Calculated properties

ordered Mg0.5Zn0.5Se0.5Te0.5 (R3m); r2SCAN+SOC (remark: doubtful: it includes the strain energy of another functional's geometry); ΔE_f -0.99 eV/atom